Computed values

compound, symmetry, method, result
Cu₃Ag, I4/mmm, EAM (force field), unit cell volume (Z = 2) 108.2 Å³
ZnVGe, P4/nmm, r²SCAN+D3(BJ)-ATM, volume of the conventional unit cell (Z = 2) 88.26 Å³
Cu2Ga2Se3Te, C2, PET-MAD-S 1.6+D3(BJ) (machine-learned potential), unit cell volume 364.3 Å³; number of formula units Z 2
Ti₆O₂N, P3̄1m, r²SCAN, volume of the conventional unit cell (9 atoms) 109.0 Å³
β-LiPb, -, GGA-PBEsol, cell volume 43.31 Å³; number of atoms in the cell 2
Rb₂Eu₂Po₂O, I4/mmm, r²SCAN+rVV10, unit cell volume (Z = 2) 473.3 Å³; volume per atom 33.81 Å³
Sc3Zr3Ni2, Cm, r²SCAN, unit cell volume (Z = 2) 321.3 Å³
Ta2S5, Pmmn, GGA-PBEsol, volume of the conventional unit cell (14 atoms) 357.2 Å³
YNi2Ir3, P6/mmm, r²SCAN, volume of the unit cell 93.60 Å³; number of formula units Z 1
ordered Cs₀.₅Rb₀.₅LiS, P4mm, PBEsol+D4, cell volume V 141.1 Å³; number of atoms in the cell 6
Sn₃PO₄F₃, R3, GGA-PBE, "cell volume V (hexagonal axes, 33 atoms) 605.6 Å³; volume per atom 18.35 Å³"
YNi₂GeAs, Fmm2, HSE, cell volume V 315.2 Å³; number of atoms in the cell 20
TiRh₃, P6₃/mmc, GGA-PBEsol, volume of the conventional unit cell 110.0 Å³; number of atoms in the cell 8
ZrTi₃N₂, Imma, r²SCAN, unit cell volume 319.4 Å³; number of formula units Z 4; volume per atom 13.31 Å³
Cu₂SO₄, Fddd, r²SCAN+D3(BJ), volume of the conventional unit cell 682.6 Å³; number of formula units Z 8; volume per atom 12.19 Å³
Co₄Ga₃Sn, P4/mmm, GGA-PBEsol, volume of the conventional unit cell (Z = 1) 98.41 Å³; volume per atom 12.30 Å³
CsAuTe, Pmma, HSE06+D3, volume of the unit cell 222.6 Å³; number of atoms in the cell 6
RbLiS, P4/nmm, r²SCAN+rVV10, conventional cell volume (Z = 2) 138.3 Å³; volume per atom 23.05 Å³
TaWCrC, P3̄m1, LDA, unit cell volume 100.5 Å³; number of formula units Z 2
Sr₂Cu₂Al, Immm, HSE, unit cell volume (10 atoms) 257.8 Å³
CsCaIBr₂, P4/mmm, PET-OMAD-S (machine-learned potential), volume of the unit cell 194.1 Å³; number of formula units Z 1
NaTl2Sc3F12, R-3m, r²SCAN, unit cell volume (hexagonal axes) 939.6 Å³; number of formula units Z 3
ordered W₀.₅Mo₀.₅, P2/m, EAM (force field), unit cell volume (6 atoms) 94.79 Å³; volume per atom 15.80 Å³
Sc₂Ag₃Sb₃, Cmcm, r²SCAN+rVV10, unit cell volume 1428 Å³; number of atoms in the cell 64
L12 Ni₃In, -, GGA-PBE, unit cell volume (4 atoms) 52.50 Å³
NiCr₂S₄, C2/m, r²SCAN+rVV10, unit cell volume (14 atoms) 225.0 Å³; volume per atom 16.07 Å³
ordered In₀.₇₅Al₀.₂₅As₀.₅P₀.₅, P3m1, r²SCAN, volume of the unit cell (8 atoms) 205.3 Å³
NbSi₄C₅, P3m1, MACE-MPA-0 (machine-learned potential), unit cell volume 113.6 Å³; number of formula units Z 1; volume per atom 11.36 Å³
In₅SbAs₄, Cm, GFN1-xTB (tight binding), unit-cell volume 586.1 Å³; number of formula units Z 2
Hf4AlC2, Cmcm, r²SCAN, unit cell volume (28 atoms) 446.6 Å³; volume per atom 15.95 Å³
InHfPSe₆, P1̄, r²SCAN+rVV10, cell volume (18 atoms) 473.9 Å³
IrCuAl₂, Cmme, GGA-PBEsol, unit cell volume (16 atoms) 211.8 Å³; volume per atom 13.24 Å³